Simulation summary

[PBEsol] tetragonal Ag₄LuLa₃O₄ (I4mm): energy of formation = -1.98 eV per atom